Computed values

Calculations on Heusler Pd2MnSb with DFT (r2SCAN) yield a calculated band gap E_g of 0.00 eV.
With DFT (r2SCAN), we obtain for TiWSe2Te2 in P-6m2 (on the lattice of NbWSe2Te2) a calculated band gap E_g of 0.00 eV.
Calculations on MgHfYAg in P4mm with DFT (PBEsol) yield a calculated band gap E_g of 0.00 eV.
Calculations on CuAl in P42/mmc with hybrid DFT (HSE06) yield a calculated band gap E_g of 0.00 eV. In experiments on CuAl (body-centered orthorhombic), the band gap is 0 eV (metallic, no gap).
Calculations on Sc3BiSeTe5 in Cm (-1% biaxial strain in the (100) plane) with optB88-vdW yield a calculated band gap E_g of 0.68 eV.
Calculations on CuMg2NiO4 in Imma with hybrid DFT (HSE06) yield a calculated band gap E_g of 3.15 eV.
With r2SCAN+rVV10, we obtain for Tl2YNpCl8 in P2/m a calculated band gap E_g of 1.81 eV.
With DFT (r2SCAN), we obtain for Ca3In12Ga in P4/mmm a calculated band gap E_g of 0.00 eV.
Calculations on Ag9Pt in P4/mmm with hybrid DFT (HSE06) yield a calculated band gap E_g of 0.00 eV.
With hybrid DFT (HSE06), we obtain for Nb3TiC4 in Cmmm a calculated band gap E_g of 0.00 eV.
With hybrid DFT (HSE06), we obtain for LaAu5Ga2Sn in P4/mmm a calculated band gap E_g of 0.00 eV.
Calculations on Zn3Si in Cmmm with r2SCAN+SOC yield a calculated band gap E_g of 0.00 eV.
Calculations on PbMg3Ti4O12 in Im-3 with G0W0 with spin-orbit coupling yield a calculated band gap E_g of 3.83 eV.
With revPBE+D3, we obtain for Cs2ZnGe3Te8 in P212121 a calculated band gap E_g of 0.38 eV. In the lab, it shows a band gap of 1.07 eV (orthorhombic).
With DFT (r2SCAN), we obtain for BaCo2N2 in P-3m1 a calculated band gap E_g of 0.00 eV.
Calculations on YAlSe3 in Cmc2_1 with r2SCAN+rVV10 yield a calculated band gap E_g of 2.23 eV.
Calculations on Sr6Cu3P5 in P4_2mc with hybrid DFT (HSE06) yield a calculated band gap E_g of 1.78 eV.
With hybrid DFT (HSE06), we obtain for Ni2O(BO3) in Pnma a calculated band gap E_g of 1.43 eV.
Calculations on Ba2GaTaO6 in Fm-3m (constrained to the Ba2InTaO6 lattice) with hybrid DFT (HSE06) yield a calculated band gap E_g of 4.92 eV.
Calculations on antifluorite Na2O (start: r²SCAN) with GW (G₀W₀@r2SCAN) yield a calculated band gap E_g of 4.53 eV.
Calculations on K2MnV2O7 in P42/mnm with hybrid DFT (HSE06) yield a calculated band gap E_g of 3.57 eV.
With hybrid DFT (HSE06), we obtain for KMnVTe3 in P2_1/m a calculated band gap E_g of 0.29 eV.
With vdW-DF3-opt2, we obtain for NiPtZn6 in P4/nmm (superlattice with a 2 + 2 repeat) a calculated band gap E_g of 0.00 eV.
With hybrid DFT (HSE06), we obtain for Ba3SrSn2 in Ibam a calculated band gap E_g of 0.37 eV.
Calculations on CsK2MnH6 in I4/mmm with hybrid DFT (HSE06) yield a calculated band gap E_g of 2.04 eV.
With hybrid DFT (HSE06), we obtain for NaSn2SbBr8 in P2/m a calculated band gap E_g of 2.04 eV.
Calculations on InGaSe2 in P2_1/m with DFT (PBEsol) (remark: doubtful: it relaxed to a cell whose proportions differ from the given one's by over 8%) yield a calculated band gap E_g of 0.12 eV.
Calculations on CdI2-type MgI2 with HSEsol yield a calculated band gap E_g of 4.51 eV.
Calculations on MnRhPt6 in Fm-3m with DFT (r2SCAN) yield a calculated band gap E_g of 0.00 eV.
Calculations on Hg6S5Se in C222 with DFT (LDA) yield a calculated band gap E_g of 0.00 eV.
Calculations on Sc2OSe2 in Pnma with hybrid DFT (HSE06) yield a calculated band gap E_g of 2.33 eV.
With hybrid DFT (HSE06), we obtain for CdInF3 in C2/m a calculated band gap E_g of 1.49 eV.